DFT results

Task: estimate the hybrid DFT (HSE06) result for a pair made of a C atom occupying an O lattice site and a C atom occupying an Al lattice site in alpha-Al2O3 (remark: C_Al–C_O(+5) may not be converged; the host may rearrange around C_Al–C_O(+4); the host may rearrange around C_Al–C_O(+5); a level of C_Al–C_O may be missing).
Answer: (+4/+5) thermodynamic transition level above the valence band edge 1.23 eV and (+4/+5) thermodynamic transition level below the conduction band edge 6.88 eV

Q: What does r2SCAN+U give for MnFeNb4O12 (space group P2_1, No. 4)?
A: The bulk modulus B is 152 GPa.

Q: What does hybrid DFT (HSE06) give for Y4RuCo (space group I422, No. 97) (keeping the Sc4RuCo lattice)?
A: The min. optical phonon freq. at Γ (imag. as negative) is 91.16 cm^-1.

Task: estimate the r2SCAN+U result for Li11Cr3Ti4O18 (space group C2/m, No. 12).
Answer: shear modulus G 82 GPa and Young's modulus of elasticity 202 GPa

Task: estimate the HSE12s result for stannite Ag2ZnSiSe4 ((001) in-plane biaxial strain of -1.5%).
Answer: theoretical VBM–CBM gap 1.54 eV

Task: estimate the DFT (r2SCAN) result for ZrCuAl (space group P-62m, No. 189).
Answer: C11 220 GPa, C12 78.9 GPa, C13 99.6 GPa, C33 195 GPa and C44 110 GPa

Task: estimate the DFT (PBEsol) result for CsCl-type KH ((001) in-plane biaxial strain of +1.2%).
Answer: min. optical phonon freq. at Γ (imag. as negative) 397.0 cm^-1, mean clamped-ion dielectric constant 3.215, directionally averaged long-wavelength refractive index 1.793 and birefringence n_∥ − n_⊥ relative to the optic axis -0.004
Experiment gives unstrained KH (Fm-3m) a refractive index of 1.453 (at 589 nm, 298 K).

Task: estimate the r2SCAN+rVV10 result for ordered Cd0.75Zn0.25Te (space group I-42m, No. 121).
Answer: occupation n_4d per Cd atom 10, occupied Cd 4d band centre relative to the VBM -8.35 eV, occupation n_3d per Zn atom 10, occupied Zn 3d band centre relative to the VBM -6.75 eV, occupation n_5s per Te atom 1.9 and occupied Te 5s band centre relative to the VBM -10.88 eV

Task: estimate the DFT (PBEsol) result for a Ti atom occupying an Y lattice site in Y4SiSb2 (space group I-42d, No. 122) (site fraction 1/16).
Answer: N(E) within ~0.4 eV of E_F 0.776 states/eV per atom, DOS spin polarization near E_F 1.06 %, M_tot per cell 1.571 μB and maximum local spin moment 0.827 μB

Task: estimate the r2SCAN shifted to the HSE06 gap result for LiH2As3O9 (space group P2_1/c, No. 14).
Answer: threshold energy for direct absorption of 1 per micrometer 5.46 eV, theoretical optical absorption onset relative to E_g 0.24 eV, threshold energy for direct absorption of 10 per micrometer 6.34 eV, linear absorption coefficient (direct transitions, 589 nm) 0.00 per μm and limiting efficiency of a 0.5-micrometre-thick solar cell based on the direct absorption spectrum 0.0 %

Task: estimate the PBEsol+DMFT result for Hf3Pd2In3 (space group P-62m, No. 189).
Answer: maximum PM-phase persistent d-shell moment 0.030 μB, maximum instantaneous local moment of a d shell 0.834 μB and quasiparticle mass enhancement factor m*/m_b 1.006

Q: What does DFT (r2SCAN) give for Gd2GeO5 (space group Pnma) (at 300 K)?
A: The κ_L along a in a single 100 nm grain is 2.8 W m-1 K-1, the lattice thermal conductivity along the b axis within a single 100 nm grain is 5.3 W m-1 K-1 and the grain-interior phonon thermal conductivity parallel to c at 100 nm grain size is 2.5 W m-1 K-1.

Q: What does r2SCAN+U give for Mo2O3 (space group R-3c, No. 167)?
A: The ΔG(*OH) is -0.50 eV, the overpotential for water oxidation to O₂ is 1.99 V, the ΔG_O* − ΔG_OH* is 0.02 eV and the unsigned offset of the step free energy ΔG(OH → O) from 1.6 eV is 1.58 eV.

Q: What does DFT (r2SCAN) give for CaPtZn (space group Pnma, No. 62)?
A: The N_3d(E_F) of Ca in states/(eV·Ca atom) is 0.26, the N_5d(E_F) of Pt in states/(eV·Pt atom) is 0.14 and the N_3d(E_F) of Zn in states/(eV·Zn atom) is 0.006.

Q: What does DFT (r2SCAN) give for CaLuZn (space group I4mm, No. 107)?
A: The N(E) within ~0.2 eV of E_F is 0.706 states/eV per atom, the mean Fermi velocity ⟨v_F⟩ is 3.792 10⁵ m/s, the direction-averaged ω_p is 3.478 eV, the ħω_p,ab is 3.476 eV, the ω_p ∥ c is 3.482 eV and the ⟨ρλ⟩ (orientational average) is 18.14 10⁻¹⁶ Ω m².

Task: estimate the r2SCAN+rVV10 result for MoP(10-11) on top of SrMg(100).
Answer: W_sep 2.56 J/m2, minimum interfacial distance 2.48 Å and contact potential 0.83 eV

Task: estimate the DFT (PBEsol) result for ordered Al0.25In0.75P0.75Sb0.25 (space group Pm, No. 6) (+2.4% [100] uniaxial strain).
Answer: min. optical phonon freq. at Γ (imag. as negative) 42.99 cm^-1

Q: What does DFT (r2SCAN) give for Sc5Sb2P2Se (space group C2/m, No. 12)?
A: The theoretical VBM–CBM gap is 0.00 eV.

Task: estimate the rev-vdW-DF2 result for Cs2AgZn2 (space group R-3m).
Answer: crystal density 4.07 g/cc, E_hull (compound itself excluded from the hull) 18 meV per atom and Fermi-level density of states 0.60 per eV per atom

Q: What does r2SCAN+rVV10 give for GaSnON (space group Pca2_1, No. 29)?
A: The mean Bader basin volume V_Bader of Ga is 9.1 Å³, the mean Bader basin volume V_Bader of Sn is 25.5 Å³, the mean Bader basin volume V_Bader of O is 14.3 Å³ and the mean Bader basin volume V_Bader of N is 13.6 Å³.

Task: estimate the r2SCAN+rVV10 with HSE06 band edges result for Te on As's site in ZnInAsTe (space group R3m).
Answer: (0/+1) thermodynamic transition level above the valence band edge 1.01 eV and (0/+1) thermodynamic transition level below the conduction band edge 0.01 eV

Q: What does DFT (r2SCAN) give for Ti4Ta2Nb2W (space group P-1, No. 2)?
A: The C44 is 56.4 GPa, the C55 is 45.8 GPa, the C66 is 45.6 GPa, the C14 is 2.6 GPa, the C15 is -2.6 GPa and the C16 is -1.5 GPa.

Task: estimate the DFT (r2SCAN) result for L12 Pd3Sn (space group Pm-3m) (at 300 K).
Answer: third-order force as a percentage of the second-order force for classical thermal displacements 19, percentage contribution of four-phonon processes to the scattering of heat-carrying phonons 11 and wave-like tunneling share of κ_L in percent 7

Q: What does DFT (PBEsol) give for La3NiAg2 (space group P4/mmm, No. 123)?
A: The C33 is 78.01 GPa, the C44 is 8.94 GPa, the Hill-averaged Poisson ratio is 0.414, the longitudinal sound speed in the polycrystalline material is 3.123 km s⁻¹, the shear sound speed (polycrystalline) is 1.198 km s⁻¹ and the Debye temperature from elastic constants is 139.3 K.

Q: What does DFT (r2SCAN) give for Sc7In3 (space group Cmmm, No. 65)?
A: The bulk modulus B is 66 GPa.

Task: estimate the DFT (r2SCAN) result for SrGe3S4 (space group Pm, No. 6).
Answer: largest component of the Pockels tensor 11.2 pm/V, largest EO figure of merit n³r 274 pm/V and highest n³r normalized by the relative permittivity in the field direction 10.2 pm/V

Task: estimate the r2SCAN+rVV10 result for ordered Mg0.5Cd0.5Te (space group Pm, No. 6).
Answer: square root of the a-axis mean-square displacement of Te at 298 K 0.151 Å, Te rms displacement from equilibrium along b, ⟨u_b²⟩^(1/2), at 298 K 0.137 Å and rms thermal displacement of Te atoms parallel to c at 298 K 0.151 Å

Q: What does DFT (r2SCAN) give for Rb2TeBr6 (space group I4/m, No. 87)?
A: The mean atomic volume is 35.7 Å³ per atom.

Q: What does DFT (r2SCAN) give for O (space group C2/m, No. 12) (1.5 GPa) (remark: doubtful)?
A: The directionally averaged hole effective mass (harmonic mean) is 1.597 m₀.

Q: What does DFT (r2SCAN) give for SrAu4Al8Si (space group I4/mmm, No. 139)?
A: The spectral reflectance R(λ) at 450 nm is 43 %, the spectral reflectance R(λ) at 550 nm is 35 %, the spectral reflectance R(λ) at 633 nm is 37 % and the spectral reflectance R(λ) at 650 nm is 41 %.

Task: estimate the hybrid DFT (HSE06) result for Ti2NiSi (space group P4/mmm).
Answer: min. optical phonon freq. at Γ (imag. as negative) 153.6 cm^-1

Q: What does rVV10 give for TiWS2Se2 (space group P-3m1, No. 164) (+1% biaxial strain parallel to (0001), zero out-of-plane strain)?
A: The N(E) within ~0.4 eV of E_F is 0.319 states/eV per atom, the elastic strain energy is 2.652 meV per atom and the avg. in-plane stress (+ = tension) is 2.012 GPa.